Zr6RhGa2 in P-62m; r²SCAN; intensity reflection coefficient at 450 nm: 57 %; intensity reflection coefficient at 550 nm: 53 %; intensity reflection coefficient at 633 nm: 54 %; intensity reflection coefficient at 650 nm: 54 %